{"formula": "intermetallic Sc3Pt2AuIn3", "sg": "P-62m", "xc": "DFT (r2SCAN)", "electric field gradient Vzz at Sc [×10²¹ V/m²]": 2.36, "(Vxx − Vyy)/Vzz at the Sc site": 0.07, "abs(CQ) for Sc [MHz]": 12.5, "highest Sc NQR frequency [MHz]": 2.68, "electric field gradient Vzz at In [×10²¹ V/m²]": 11.9, "(Vxx − Vyy)/Vzz at the In site": 0.79}
{"formula": "barium magnesium bromide (Ba2MgBr6)", "sg": "P2_1/c", "xc": "r2SCAN+rVV10", "first-neighbor distance r(Mg–Br) [angstrom]": 2.63, "first-neighbor distance r(Ba–Br) [angstrom]": 3.24}
{"formula": "iron nickel silicide (Fe5NiSi2)", "sg": "P-4m2", "xc": "DFT (r2SCAN)", "saturation magnetisation μ_0M_s [T]": 1.54, "spin polarization P at the Fermi energy [%]": -37}
{"formula": "amorphous Si84Zr16 oxynitride with 29% N", "xc": "r2SCAN+rVV10", "remark": "a learned potential made the glass; this method failed its lab check; its conductivities tend to be low", "thermal conductivity at 600 K from Allen-Feldman theory [W m⁻¹ K⁻¹]": 1.10}